compound	space group	functional	unit cell volume (hexagonal axes, 144 atoms) [Å³]
Mg15CdTe32	R-3	HSEsol	4127